Simulation summary

C2HAg2ClN2S2 in P21/c by r2SCAN+rVV10 => band gap pressure coefficient -57.1 meV/GPa, computed hydrostatic deformation potential of the gap (dE_g/dlnV) 1.36 eV, computed change in the smallest direct energy gap per unit volumetric strain 1.39 eV, bulk modulus (K) 23.8 GPa
RbSm<sub>2</sub>CuS<sub>4</sub> in Cmcm, orthorhombic by r2SCAN (remark: 4f levels left out) => band gap pressure coefficient -41.7 meV/GPa, computed hydrostatic deformation potential of the gap (dE_g/dlnV) 2.31 eV, computed change in the smallest direct energy gap per unit volumetric strain 1.86 eV, bulk modulus (K) 55.3 GPa
Ba<sub>3</sub>Hf<sub>2</sub>O<sub>5</sub>S<sub>2</sub> in I4/mmm, tetragonal by r2SCAN => band gap pressure coefficient -20.7 meV/GPa, computed hydrostatic deformation potential of the gap (dE_g/dlnV) 1.93 eV, computed change in the smallest direct energy gap per unit volumetric strain 1.02 eV, bulk modulus (K) 93.1 GPa
C<sub>16</sub>H<sub>10</sub>S<sub>2</sub> in P-1, triclinic by r2SCAN+rVV10 => band gap pressure coefficient -73.0 meV/GPa, computed hydrostatic deformation potential of the gap (dE_g/dlnV) 0.79 eV, computed change in the smallest direct energy gap per unit volumetric strain 0.79 eV, bulk modulus (K) 10.8 GPa